Formula & Symmetry & System & Method & ZPL position for hole capture by a center of charge -1 [eV] & Lattice relaxation energy for hole capture by the -1 charge state [eV] & Average phonon energy for hole capture in charge state -1 [meV] & Lower bound on the HR factor for hole capture at charge -1 & Classical barrier ΔE$_b$ for non-radiative hole capture in the -1 charge state [eV] & Emission peak energy for radiative hole capture in charge state -1 [eV] \\
\hline
GaBiCa$_2$O$_6$ & P2$_1$/c & N-for-O substitution, site 4e at 0.36 0.21 0.05 & r2SCAN with HSE06 band edges & 2.32 & 0.78 & 51 & 15.4 & 0.77 & 1.54 \\